Computed values

When rhombohedral Ca₂Pt₃In [R3̄m, rhombohedral] is calculated with DFT (r2SCAN), the average Bader volume of Ca is 13.4 Å³, the average Bader volume of Pt is 24.7 Å³ and the average Bader volume of In is 18.5 Å³.

We ran DFT (r2SCAN) on orthorhombic BaSrGe₃ [Cmmm, orthorhombic] and found that its average Bader volume of Ba is 28.5 Å³, its average Bader volume of Sr is 22.8 Å³ and its average Bader volume of Ge is 34.6 Å³.

When orthorhombic Na₅MoO₄N [Cmcm, orthorhombic] is calculated with DFT (r2SCAN), the average Bader volume of Na is 8.8 Å³, the average Bader volume of Mo is 10.7 Å³, the average Bader volume of O is 17.6 Å³ and the average Bader volume of N is 25.0 Å³.

When cubic Ba₄AgTi₃O₁₂ [Im3̄m, cubic] is calculated with DFT (r2SCAN), the average Bader volume of Ag is 11.5 Å³, the average Bader volume of Ba is 20.6 Å³, the average Bader volume of Ti is 7.0 Å³ and the average Bader volume of O is 12.2 Å³.

When orthorhombic Ca₂LaSe₃ [Immm, orthorhombic] is calculated with r²SCAN+rVV10, the average Bader volume of Ca is 14.0 Å³, the average Bader volume of La is 22.9 Å³ and the average Bader volume of Se is 36.1 Å³.

When triclinic C₁₆H₁₀ClNO₂ [P1̄, triclinic] is calculated with r²SCAN+rVV10, the average Bader volume of C is 10.1 Å³, the average Bader volume of H is 6.3 Å³, the average Bader volume of O is 16.5 Å³, the average Bader volume of N is 15.5 Å³ and the average Bader volume of Cl is 28.2 Å³.

We ran r²SCAN+U on CaCu2GaF8 [C2/m] and found that its average Bader volume of Ca is 12.0 Å³, its average Bader volume of Cu is 10.9 Å³, its average Bader volume of Ga is 6.5 Å³ and its average Bader volume of F is 14.1 Å³.

When hexagonal PmHTe [P6̄m2, hexagonal] is calculated with DFT (r2SCAN), the average Bader volume of Pm is 18.7 Å³, the average Bader volume of H is 8.8 Å³ and the average Bader volume of Te is 35.9 Å³.

We ran r²SCAN+U on monoclinic Ba₂MnNbO₆ [C2/c, monoclinic] and found that its average Bader volume of Ba is 21.0 Å³, its average Bader volume of Mn is 8.0 Å³, its average Bader volume of Nb is 8.9 Å³ and its average Bader volume of O is 12.6 Å³.

When orthorhombic CuScGeSe₃ [Cmcm, orthorhombic] is calculated with DFT (r2SCAN), the average Bader volume of Cu is 12.5 Å³, the average Bader volume of Sc is 10.7 Å³, the average Bader volume of Ge is 21.0 Å³ and the average Bader volume of Se is 29.1 Å³.

We ran DFT (r2SCAN) on monoclinic K₂Ag₂TeO₆ [C2/m, monoclinic] and found that its average Bader volume of K is 19.0 Å³, its average Bader volume of Ag is 17.0 Å³, its average Bader volume of Te is 8.8 Å³ and its average Bader volume of O is 14.6 Å³.

We ran r²SCAN+rVV10 on orthorhombic SrZn₂Sb₂ [Amm2, orthorhombic] and found that its average Bader volume of Sr is 21.4 Å³, its average Bader volume of Zn is 17.1 Å³ and its average Bader volume of Sb is 40.3 Å³.

When orthorhombic FrCeCuS₃ [Cmcm, orthorhombic] is calculated with r²SCAN+rVV10, the average Bader volume of Fr is 40.4 Å³, the average Bader volume of Ce is 18.2 Å³, the average Bader volume of Cu is 13.6 Å³ and the average Bader volume of S is 30.0 Å³.

We ran r²SCAN+U on monoclinic ZnCo₃(P₂O₇)₂ [P2₁/c, monoclinic] and found that its average Bader volume of Zn is 10.5 Å³, its average Bader volume of Co is 9.3 Å³, its average Bader volume of P is 2.8 Å³ and its average Bader volume of O is 13.2 Å³.

We ran DFT (r2SCAN) on tetragonal PdAg₄Zn₁₅ [P4/mmm, tetragonal] and found that its average Bader volume of Pd is 17.7 Å³, its average Bader volume of Ag is 17.6 Å³ and its average Bader volume of Zn is 13.5 Å³.

When C2H12BI3N2 [P21/m] is calculated with r²SCAN+rVV10, the average Bader volume of C is 9.8 Å³, the average Bader volume of H is 6.6 Å³, the average Bader volume of B is 2.5 Å³, the average Bader volume of N is 11.4 Å³ and the average Bader volume of I is 47.2 Å³.